crystal & symmetry & method & result \\
\hline
ULi$_{6}$S$_{6}$ & R$\bar{3}$m, No. 166 & r²SCAN & V$_{zz}$(Li) 0.101 ×10²¹ V/m²; asymmetry parameter of the electric field gradient at Li 0.11; magnitude of C$_{Q}$(Li) 0.098 MHz; frequency of the uppermost Li NQR line 0.049 MHz; V$_{zz}$(U) 6.72 ×10²¹ V/m²; asymmetry parameter of the electric field gradient at U 0.00 \\
bixbyite-type Cr$_{2}$O$_{3}$ & - & r2SCAN+U & V$_{zz}$(O) -2.74 ×10²¹ V/m²; asymmetry parameter of the electric field gradient at O 0.12; magnitude of C$_{Q}$(O) 1.70 MHz; frequency of the uppermost O NQR line 0.508 MHz \\
CuNiBa$_{2}$Sb$_{2}$ & P$\bar{6}$m2, No. 187 & r2SCAN+rVV10 & V$_{zz}$(Ba) -6.39 ×10²¹ V/m²; asymmetry parameter of the electric field gradient at Ba 0.00; magnitude of C$_{Q}$(Ba) 36.5 MHz; frequency of the uppermost Ba NQR line 18.2 MHz; V$_{zz}$(Cu) 7.80 ×10²¹ V/m²; asymmetry parameter of the electric field gradient at Cu 0.00 \\
CsUO2(NO3)3 & R-3c & r²SCAN & V$_{zz}$(N) 0.70 ×10²¹ V/m²; asymmetry parameter of the electric field gradient at N 0.09; magnitude of C$_{Q}$(N) 0.346 MHz; frequency of the uppermost N NQR line 0.268 MHz \\
U3Hf2ZrN6 & C2/m & r²SCAN & V$_{zz}$(Hf) 0.17 ×10²¹ V/m²; asymmetry parameter of the electric field gradient at Hf 0.37; magnitude of C$_{Q}$(Hf) 13.8 MHz; frequency of the uppermost Hf NQR line 2.92 MHz; V$_{zz}$(Zr) 0.26 ×10²¹ V/m²; asymmetry parameter of the electric field gradient at Zr 0.42 \\
Cu4TeSeS2 & I-4 & r²SCAN & V$_{zz}$(Cu) 4.37 ×10²¹ V/m²; asymmetry parameter of the electric field gradient at Cu 0.39; magnitude of C$_{Q}$(Cu) 23.3 MHz; frequency of the uppermost Cu NQR line 11.9 MHz; V$_{zz}$(Te) 1.75 ×10²¹ V/m²; asymmetry parameter of the electric field gradient at Te 0.00 \\
Au$_{2}$AgCa$_{3}$ & Cmmm, No. 65 & r²SCAN & V$_{zz}$(Ag) -1.17 ×10²¹ V/m²; asymmetry parameter of the electric field gradient at Ag 0.52 \\
Co$_{10}$ZrSc & Pmmm, No. 47 & r²SCAN & V$_{zz}$(Sc) 4.55 ×10²¹ V/m²; asymmetry parameter of the electric field gradient at Sc 0.13; magnitude of C$_{Q}$(Sc) 24.2 MHz; frequency of the uppermost Sc NQR line 5.18 MHz; V$_{zz}$(Zr) 10.6 ×10²¹ V/m²; asymmetry parameter of the electric field gradient at Zr 0.03 \\